{"formula": "Ga4GeSb2Se", "sg": "I-42m", "xc": "r²SCAN+rVV10", "bulk over shear modulus": 1.67, "longitudinal sound speed [km/s]": 4.39, "transverse sound speed [km/s]": 2.53, "mean sound speed [km/s]": 2.81, "Debye temperature [K]": 283, "minimum lattice thermal conductivity [W/(m K)]": 0.60}
{"formula": "CrTa3S6", "sg": "P6322", "xc": "r²SCAN", "remark": "metallic, and in good metals electrons carry most of the heat", "bulk over shear modulus": 1.24, "longitudinal sound speed [km/s]": 5.06, "transverse sound speed [km/s]": 3.15, "mean sound speed [km/s]": 3.48, "Debye temperature [K]": 398, "minimum lattice thermal conductivity [W/(m K)]": 0.94}
{"formula": "BaAuSb3", "sg": "P21/m", "xc": "r²SCAN+rVV10", "remark": "metallic, and in good metals electrons carry most of the heat", "bulk over shear modulus": 2.81, "longitudinal sound speed [km/s]": 3.10, "transverse sound speed [km/s]": 1.52, "mean sound speed [km/s]": 1.71, "Debye temperature [K]": 165, "minimum lattice thermal conductivity [W/(m K)]": 0.36}
{"formula": "Ti9ZnGa2", "sg": "P4/mmm", "xc": "r²SCAN", "remark": "metallic, and in good metals electrons carry most of the heat", "bulk over shear modulus": 1.76, "longitudinal sound speed [km/s]": 6.02, "transverse sound speed [km/s]": 3.42, "mean sound speed [km/s]": 3.80, "Debye temperature [K]": 448, "minimum lattice thermal conductivity [W/(m K)]": 1.1}
{"formula": "hafnium fluoride (HfF4)", "sg": "P21/c", "xc": "r²SCAN", "bulk over shear modulus": 2.37, "longitudinal sound speed [km/s]": 4.91, "transverse sound speed [km/s]": 2.55, "mean sound speed [km/s]": 2.86, "Debye temperature [K]": 374, "minimum lattice thermal conductivity [W/(m K)]": 1.1}
{"formula": "Ca5Bi3", "sg": "P63/mcm", "xc": "r²SCAN+rVV10", "remark": "metallic, and in good metals electrons carry most of the heat", "bulk over shear modulus": 1.39, "longitudinal sound speed [km/s]": 3.67, "transverse sound speed [km/s]": 2.22, "mean sound speed [km/s]": 2.46, "Debye temperature [K]": 230, "minimum lattice thermal conductivity [W/(m K)]": 0.45}
{"formula": "YMgAg2", "sg": "P63/mmc", "xc": "r²SCAN", "remark": "metallic, and in good metals electrons carry most of the heat", "bulk over shear modulus": 2.85, "longitudinal sound speed [km/s]": 4.08, "transverse sound speed [km/s]": 2.00, "mean sound speed [km/s]": 2.24, "Debye temperature [K]": 239, "minimum lattice thermal conductivity [W/(m K)]": 0.58}
{"formula": "Zr6CO", "sg": "R32", "xc": "r²SCAN", "remark": "metallic, and in good metals electrons carry most of the heat", "bulk over shear modulus": 2.17, "longitudinal sound speed [km/s]": 5.71, "transverse sound speed [km/s]": 3.05, "mean sound speed [km/s]": 3.41, "Debye temperature [K]": 383, "minimum lattice thermal conductivity [W/(m K)]": 0.94}
{"formula": "MgHfN2", "sg": "I41/amd", "xc": "r²SCAN", "bulk over shear modulus": 1.30, "longitudinal sound speed [km/s]": 6.96, "transverse sound speed [km/s]": 4.29, "mean sound speed [km/s]": 4.73, "Debye temperature [K]": 630, "minimum lattice thermal conductivity [W/(m K)]": 1.7}
{"formula": "Ti2NiGe2", "sg": "C2/m", "xc": "r²SCAN", "remark": "metallic, and in good metals electrons carry most of the heat", "bulk over shear modulus": 2.08, "longitudinal sound speed [km/s]": 6.11, "transverse sound speed [km/s]": 3.31, "mean sound speed [km/s]": 3.69, "Debye temperature [K]": 448, "minimum lattice thermal conductivity [W/(m K)]": 1.2}
{"formula": "Y6GeS5", "sg": "C2/m", "xc": "r²SCAN", "remark": "metallic, and in good metals electrons carry most of the heat", "bulk over shear modulus": 1.63, "longitudinal sound speed [km/s]": 5.86, "transverse sound speed [km/s]": 3.41, "mean sound speed [km/s]": 3.78, "Debye temperature [K]": 402, "minimum lattice thermal conductivity [W/(m K)]": 0.90}
{"formula": "Tb(SO4)(OH)", "sg": "P21/c", "xc": "r²SCAN", "bulk over shear modulus": 1.72, "longitudinal sound speed [km/s]": 4.99, "transverse sound speed [km/s]": 2.86, "mean sound speed [km/s]": 3.17, "Debye temperature [K]": 423, "minimum lattice thermal conductivity [W/(m K)]": 1.2}
{"formula": "Ca5LaAg6", "sg": "Cmmm", "xc": "r²SCAN", "remark": "metallic, and in good metals electrons carry most of the heat", "bulk over shear modulus": 2.31, "longitudinal sound speed [km/s]": 3.55, "transverse sound speed [km/s]": 1.86, "mean sound speed [km/s]": 2.08, "Debye temperature [K]": 210, "minimum lattice thermal conductivity [W/(m K)]": 0.47}
{"formula": "ScVCu4Zn2", "sg": "P4/mmm", "xc": "r²SCAN", "remark": "metallic, and in good metals electrons carry most of the heat", "bulk over shear modulus": 2.38, "longitudinal sound speed [km/s]": 5.09, "transverse sound speed [km/s]": 2.64, "mean sound speed [km/s]": 2.96, "Debye temperature [K]": 370, "minimum lattice thermal conductivity [W/(m K)]": 1.0}
{"formula": "Ba2LaReO6", "sg": "Fm-3m", "xc": "r²SCAN", "bulk over shear modulus": 3.25, "longitudinal sound speed [km/s]": 5.19, "transverse sound speed [km/s]": 2.42, "mean sound speed [km/s]": 2.73, "Debye temperature [K]": 322, "minimum lattice thermal conductivity [W/(m K)]": 0.88}
{"formula": "CdBeTe2", "sg": "P-4m2", "xc": "r²SCAN+rVV10", "bulk over shear modulus": 2.25, "longitudinal sound speed [km/s]": 3.80, "transverse sound speed [km/s]": 2.01, "mean sound speed [km/s]": 2.25, "Debye temperature [K]": 220, "minimum lattice thermal conductivity [W/(m K)]": 0.47}
{"formula": "Ca2MnAs2", "sg": "Ibam", "xc": "r²SCAN", "bulk over shear modulus": 2.00, "longitudinal sound speed [km/s]": 4.79, "transverse sound speed [km/s]": 2.62, "mean sound speed [km/s]": 2.93, "Debye temperature [K]": 302, "minimum lattice thermal conductivity [W/(m K)]": 0.67}
{"formula": "TiNi6Zn", "sg": "P4/mmm", "xc": "r²SCAN", "remark": "metallic, and in good metals electrons carry most of the heat", "bulk over shear modulus": 2.14, "longitudinal sound speed [km/s]": 6.19, "transverse sound speed [km/s]": 3.32, "mean sound speed [km/s]": 3.71, "Debye temperature [K]": 493, "minimum lattice thermal conductivity [W/(m K)]": 1.4}
{"formula": "A15 Nb3Os", "xc": "r²SCAN", "remark": "metallic, and in good metals electrons carry most of the heat", "bulk over shear modulus": 2.53, "longitudinal sound speed [km/s]": 5.63, "transverse sound speed [km/s]": 2.86, "mean sound speed [km/s]": 3.21, "Debye temperature [K]": 371, "minimum lattice thermal conductivity [W/(m K)]": 0.95}
{"formula": "ordered CaHf0.5Zr0.5Sb2", "sg": "P2/m", "xc": "r²SCAN+rVV10", "remark": "metallic, and in good metals electrons carry most of the heat", "bulk over shear modulus": 1.72, "longitudinal sound speed [km/s]": 4.17, "transverse sound speed [km/s]": 2.39, "mean sound speed [km/s]": 2.65, "Debye temperature [K]": 261, "minimum lattice thermal conductivity [W/(m K)]": 0.54}
{"formula": "Sc2ZrZn9", "sg": "R-3m", "xc": "r²SCAN", "remark": "metallic, and in good metals electrons carry most of the heat", "bulk over shear modulus": 1.83, "longitudinal sound speed [km/s]": 5.11, "transverse sound speed [km/s]": 2.87, "mean sound speed [km/s]": 3.20, "Debye temperature [K]": 378, "minimum lattice thermal conductivity [W/(m K)]": 0.95}
{"formula": "FePd6Cu2", "sg": "Fmmm", "xc": "r²SCAN", "remark": "metallic, and in good metals electrons carry most of the heat", "bulk over shear modulus": 2.96, "longitudinal sound speed [km/s]": 4.87, "transverse sound speed [km/s]": 2.35, "mean sound speed [km/s]": 2.64, "Debye temperature [K]": 327, "minimum lattice thermal conductivity [W/(m K)]": 0.92}
{"formula": "LaFeRuSi2", "sg": "I-4m2", "xc": "r²SCAN", "remark": "metallic, and in good metals electrons carry most of the heat", "bulk over shear modulus": 1.86, "longitudinal sound speed [km/s]": 5.47, "transverse sound speed [km/s]": 3.06, "mean sound speed [km/s]": 3.41, "Debye temperature [K]": 392, "minimum lattice thermal conductivity [W/(m K)]": 0.96}
{"formula": "Y6IrBi2", "sg": "P-62m", "xc": "r²SCAN+rVV10", "remark": "metallic, and in good metals electrons carry most of the heat", "bulk over shear modulus": 2.29, "longitudinal sound speed [km/s]": 3.75, "transverse sound speed [km/s]": 1.97, "mean sound speed [km/s]": 2.21, "Debye temperature [K]": 216, "minimum lattice thermal conductivity [W/(m K)]": 0.47}